{"compound": "TiF₂ (titanium(II) fluoride)", "space_group": "R3m", "method": "PET-OMat-S+D3(BJ) (machine-learned potential)", "unit cell volume (hexagonal axes) [Å³]": 105.2, "number of formula units Z": 3, "volume per atom [Å³]": 11.69}